Calculations on HIrLaSi in P4/nmm, No. 129 with r2SCAN meta-GGA yield an ε2 at 3 eV excluding the intraband (Drude) term of 9.4 and an ε2 at 5 eV excluding the intraband (Drude) term of 7.1.

Calculations on a rhombohedral BaSnF6(01-12)/monoclinic ScNbO4(110) stack with r2SCAN+rVV10 yield a work of separation (WoS) of 1.34 J/m², a minimum distance across the interface d_min of 2.00 angstrom and an interface dipole Δ of -0.25 eV.

With r2SCAN meta-GGA, we obtain for AgAu6Pd in P4/mmm, No. 123 an average imaginary part of the interband relative permittivity (800–2500 nm) of 16.

Calculations on Al2GeS in I-42d, No. 122 (-1.5% biaxial strain in the (110) plane, other dimensions held) with SevenNet-l3i5 (machine-learned potential) (remark: without LO-TO splitting) yield a maximum zone-center phonon frequency (no LO-TO splitting) of 331 1/cm.

Calculations on CuFe3 in I4/mmm, No. 139 with TM yield a net magnetization of 2.0 μB per atom.

With r2SCAN meta-GGA, we obtain for O5Rb4Ru in C2, No. 5 a calculated smallest direct gap of 1.35 eV.

With G₀W₀@r2SCAN, we obtain for TlSe-type InGaTe2 in I4/mcm a G0W0 electron lifetime at 2 eV of 24.0 fs, a hot-electron inelastic mean free path at 2 eV calculated with G0W0 of 14.8 nm, a hot-electron inelastic mean free path at 5 eV calculated with G0W0 of 2.3 nm, an inelastic lifetime τ of 2 eV holes in the G0W0 approximation of 24.2 fs and an inelastic mean free path (IMFP) of 2 eV holes from G₀W₀ of 10.3 nm.

With r2SCAN+rVV10, we obtain for amorphous Ta71Ti29 oxide (remark: a learned potential made the glass) a harmonic heat capacity at 500 K of 0.408 J g⁻¹ K⁻¹ and a harmonic heat capacity at 600 K of 0.423 J g⁻¹ K⁻¹.

With r2SCAN with HSE06 band edges, we obtain for the vanadium self-interstitial in zircon-type LaO4V a (5+/4+) level's depth below the conduction band minimum of 4.17 eV, a (4+/2+) level relative to the valence band maximum of 1.76 eV and a (4+/2+) level's depth below the conduction band minimum of 2.82 eV.

With WC, we obtain for BaSrTi2Sn4O12 in I4mm (+2% biaxial strain in the (001) plane) a calculated Eg of 1.4 eV.

With PBEsol with spin–orbit coupling, we obtain for LaLiSn2 in Cmcm, No. 63 a superconducting Tc (mu* = 0.10) of 0.25 K and a superconducting Tc (mu* = 0.16) of 0.00 K.

With r2SCAN+rVV10, we obtain for CaCl6RbSb in P312, No. 149 an E above hull of 42 meV atom⁻¹, an energy of cohesion of 3.44 eV/atom, a ρ of 2.60 g/cc and a formation energy with SOC of -1.915 eV/atom.